Calculated properties

DFT-r2SCAN gives Gd2W3O12 (Pbcn) a volume of the unit cell (68 atoms) of 1485 Å³ and a volume per atom of 21.84 Å³.
PET-MAD-S 1.6 (machine-learned potential) predicts that Rh3NbTi2 (No. 123) has a conventional cell volume of 90.53 Å³, a number of formula units Z of 1 and a volume per atom of 15.09 Å³.